DFT results

CdCuAgSiTe$_{4}$ (space group #82), Sb substituting for Si (Sb$_{\mathrm{Si}}$) by r2SCAN+rVV10, against HSE06's band edges → donor level below the CBM 0.63 eV, acceptor transition level relative to the valence band maximum 0.99 eV, distance of the deepest charge transition level from the closer band edge 0.54 eV